Task: estimate the r²SCAN result for CuInSeS (P1) (P1 order with 58% unlike pairs).
Answer: ΔE vs. Cc order 33.15 meV per atom

Q: What does DFT-LDA give for zinc tin arsenide (Zn2SnAs3) (Cm) (Imm2 order) (remark: doubtful: it includes the strain energy of another functional's geometry)?
A: The ΔE vs. Cc order is 0.812 meV per atom.